1. Ag8S6Si (#31): DFT-r2SCAN average Bader volume per Ag atom 19.0 Å3, average Bader volume per Si atom 5.8 Å3, average Bader volume per S atom 23.3 Å3
2. Cu2CdGeTe3Se (Cm): r²SCAN+rVV10 average Bader volume per Cu atom 16.5 Å3, average Bader volume per Cd atom 23.3 Å3, average Bader volume per Ge atom 20.0 Å3, average Bader volume per Te atom 36.1 Å3, average Bader volume per Se atom 29.4 Å3